Calculated properties

Cu2InAlSe4 (I-4) by r2SCAN+rVV10 => density 5.34 g/cm³, decomposition energy (negative if stable) 4 meV atom⁻¹, cohesive energy 3.81 eV per atom
Hf2Zr6C7 (Fm-3m) by r2SCAN meta-GGA => density 7.95 g/cm³, decomposition energy (negative if stable) 29 meV atom⁻¹, cohesive energy 7.65 eV per atom, electronic density of states at the Fermi level N(EF) 0.10 per eV per atom